Simulation summary

DFT-LDA predicts that strontium manganite (R3̄c) (magnetic moments reversed on every other (0001) plane) (remark: doubtful: it includes the strain energy of another functional's geometry) has an energy relative to the ferromagnetic start of -207.4 meV per Mn atom. r2SCAN meta-GGA gives LaRu₂Ga₂B (P4/mmm) a field gradient Vzz (B) of 1.69 ×10²¹ V/m², a field gradient's asymmetry (B) of 0.00, a quadrupole coupling size (B) of 1.66 MHz and a highest NQR line (B) of 0.830 MHz. r2SCAN meta-GGA predicts that BaCu₂S₂ (I4₁/amd) has a magnetic moment of 0.00 μB/atom. r2SCAN meta-GGA gives HfGa₃ (I4/mmm) an interband ε2 (0.5 eV) of 40, an interband ε2 (0.75 eV) of 25, an interband ε2 (1 eV) of 27, an interband ε2 (1.25 eV) of 31, an interband ε2 (1.5 eV) of 29 and an interband ε2 (2 eV) of 36. r2SCAN meta-GGA predicts that Y₄CS₂ (Cmmm) has an elastic constant (C44) of 49.3 GPa, an elastic constant (C55) of 76.9 GPa and an elastic constant (C66) of 48.7 GPa. r2SCAN meta-GGA gives LaRh₂GeN (Cmcm) a states at the Fermi level per eV per atom of its element (La 5d) of 0.29, a states at the Fermi level per eV per atom of its element (La 4f) of 0.13, a states at the Fermi level per eV per atom of its element (Rh 4d) of 1.04, a states at the Fermi level per eV per atom of its element (Ge 4s) of 0.059, a states at the Fermi level per eV per atom of its element (Ge 4p) of 0.22 and a states at the Fermi level per eV per atom of its element (N 2p) of 0.61. HSE06 hybrid DFT gives NiAg₂In (I4/mmm) (same cell size and shape as AuAg₂In) (remark: doubtful) a lowest optical phonon at the zone centre (negative if imaginary) of -133.2 cm⁻¹. r2SCAN+rVV10 gives Tl₂HgPuCl₆ (R3) an electron mass (along c) of 27 m_e. DD-r2SCANH with spin-orbit coupling predicts that La₂ZnO₄ (Pnma) has an excess of the least direct gap over the band gap by DD-r2SCANH of 0.04 eV. r2SCAN with spin–orbit coupling predicts that n-type carriers in CdBeS₂ (I4̄2d) has a highest power factor over relaxation time (with a coefficient of at least 100 microvolt per K, 900 K) of 11 ×10¹⁰ W/(m K² s). r2SCAN meta-GGA predicts that Pd₃Bi₂Sb (Cmcm) has a unscreened plasma energy of free electrons of 5.86 eV, a least unscreened plasma energy over polarisations of 5.79 eV, a lowest plasmon of 13.86 eV, a plasmonic quality −ε1/ε2 at 633 nm of 1.2, a sunlight absorbed by an opaque piece of 26 % and a daylight through a 10 nm film of 30 %. r2SCAN meta-GGA gives Ti₂PdSb₃ (P4̄m2) a density of 7.720 g/cm³, a mean distance to the nearest neighbour of 2.824 Å, a lattice constant a of 3.847 Å, a lattice constant c of 8.249 Å and a mean distance from the Ti site to its 9 nearest neighbours of 2.898 Å. r2SCAN+rVV10 gives C₁₆H₁₄K₂N₆O₅ (C2) a gap slope with pressure of -120 meV/GPa, a computed gap slope with log volume of 1.81 eV, a computed least direct gap slope with log volume of 0.94 eV and a hydrostatic bulk modulus of 15.1 GPa. MACE-MPA-0 (machine-learned potential) gives Mg₂CuHg₃O₆ (C2/m) a formation energy of -1.23 eV/atom. r2SCAN+rVV10 with HSE06 band edges gives a potassium atom occupying a barium lattice site in Ba₂InSbSe₅ (Cmc2₁) (Wyck. 4a, frac. coords. 0 0.13 0.38, most defect-favoring growth limit) (remark: By its imaginary polar vibration the perfect crystal would distort at 0 K, and these numbers are for the undistorted form) a formation energy with Fermi level at valence band top (charge +1) of 1.18 eV, a formation energy with Fermi level at valence band top (charge 0) of 0.59 eV and a formation energy with Fermi level at valence band top (charge -1) of 0.59 eV. r2SCAN meta-GGA gives Sc6Ge2VS6 (Fm-3m) a largest atomic moment of 2.29 μB, a magnetisation of 0.00 T, a size of the spin polarisation at Fermi level of 0.00 % and a lead of parallel spins over the best other order of -11 meV per magnetic atom.